- MoNbTe<sub>6</sub>W [P3m1, #156]: r²SCAN+rVV10 unit cell volume (9 atoms) 236.0 Å³
- CSi<sub>2</sub>SrW<sub>2</sub> [P4/mmm, #123]: DFT-r2SCAN unit cell volume 99.18 Å³, number of formula units Z 1
- GaInTe<sub>4</sub>Zn [I-4, #82]: r²SCAN+rVV10 unit cell volume 442.7 Å³, number of formula units Z 2
- CdMgSe<sub>2</sub> [P4/mmm, #123]: HSEsol unit cell volume 85.02 Å³, number of formula units Z 1
- AuIr<sub>4</sub>PdZn<sub>6</sub> [I4/mmm, #139]: DFT-HSE06 unit cell volume (24 atoms) 336.1 Å³, volume per atom 14.01 Å³
- Mo<sub>3</sub>STe<sub>5</sub> [P3m1, #156]: r²SCAN+rVV10 unit cell volume (9 atoms) 219.2 Å³
- CuIr<sub>2</sub>Te<sub>4</sub> [Fd-3m, #227]: DFT-r2SCAN unit cell volume 1354 Å³, number of atoms in the cell 56
- TaTi<sub>8</sub> [I4/mmm, #139]: PET-OMat-S (machine-learned potential) unit cell volume (18 atoms) 313.8 Å³
- NbVO5 [P4/nmm]: DFT-PBEsol unit cell volume (Z = 2) 185.5 Å³
- C<sub>2</sub>SiTi [P3m1, #156]: SevenNet-l3i5 (machine-learned potential) unit cell volume (4 atoms) 47.72 Å³, volume per atom 11.93 Å³
- Cr3Sn [Pm-3n]: DFT-HSE06 unit cell volume (Z = 2) 105.3 Å³, volume per atom 13.16 Å³
- GeIrPd [P6<sub>3</sub>/mmc, #194]: PET-MAD-S 1.6 (machine-learned potential) unit cell volume (6 atoms) 86.91 Å³, volume per atom 14.49 Å³
- rubidium lead trichloride (RbPbCl<sub>3</sub>) [P4/nmm, #129]: r²SCAN+rVV10 unit cell volume (10 atoms) 290.3 Å³
- CrTa<sub>8</sub> [I4/mmm, #139]: BEEF-vdW unit cell volume (18 atoms) 317.7 Å³, volume per atom 17.65 Å³
- LiO<sub>6</sub>PTe [Imma, #74]: MACE-MPA-0 (machine-learned potential) unit cell volume 429.8 Å³, number of atoms in the cell 36, volume per atom 11.94 Å³
- CoCu<sub>4</sub>Nb [F-43m, #216]: DFT-PBEsol unit cell volume 290.8 Å³, number of formula units Z 4
- HfS2O6 [P-3m1]: SevenNet-l3i5+D3(BJ) (machine-learned potential) unit cell volume (9 atoms) 138.5 Å³, volume per atom 15.38 Å³
- LiNaO [P4/nmm]: DFT-PBEsol unit cell volume (Z = 2) 74.00 Å³
- Sc3CoAl5 [Amm2]: DFT-r2SCAN unit cell volume 316.3 Å³, number of formula units Z 2, volume per atom 17.57 Å³
- Ba<sub>2</sub>BrN [R-3m, #166]: DFT-r2SCAN unit cell volume (hexagonal axes, Z = 3) 351.8 Å³
- strontium selenogallate (SrGa<sub>2</sub>Se<sub>4</sub>) [I422, #97]: r²SCAN+rVV10 unit cell volume (14 atoms) 369.7 Å³, volume per atom 26.41 Å³
- CaGa<sub>2</sub>Pd<sub>2</sub> [I4/mmm, #139]: DFT-PBEsol unit cell volume 187.5 Å³, number of atoms in the cell 10
- Y3Zn4Si4 [Immm]: DFT-r2SCAN unit cell volume (22 atoms) 396.2 Å³, volume per atom 18.01 Å³
- Ge<sub>3</sub>Se [Cmcm, #63]: DFT-PBEsol unit cell volume 318.1 Å³, number of atoms in the cell 16
- Ni<sub>7</sub>O<sub>8</sub> [P4/mmm, #123]: r²SCAN+U+rVV10 unit cell volume 140.1 Å³, number of atoms in the cell 15
- AgGeSiTe<sub>4</sub> [P2/c, #13]: r²SCAN+rVV10 unit cell volume 881.4 Å³, number of formula units Z 4, volume per atom 31.48 Å³
- Th5OsTe4 [P4/m]: r²SCAN+rVV10 unit cell volume (10 atoms) 274.7 Å³
- MgAl2S4 [Imma]: DFT-PBEsol unit cell volume (28 atoms) 516.3 Å³, volume per atom 18.44 Å³
- chalcopyrite CdSb<sub>2</sub>Sn: GAM unit cell volume (Z = 4) 612.5 Å³, volume per atom 38.28 Å³
- half-Heusler FeSbTi: DFT-r2SCAN unit cell volume 216.1 Å³, number of formula units Z 4
- In<sub>2</sub>MgSc<sub>3</sub> [P4/mmm, #123]: DFT-HSE06 unit cell volume 134.4 Å³, number of atoms in the cell 6, volume per atom 22.40 Å³
- Co<sub>2</sub>O<sub>5</sub>P [I4<sub>1</sub>/amd, #141]: r²SCAN+U unit cell volume 344.3 Å³, number of formula units Z 4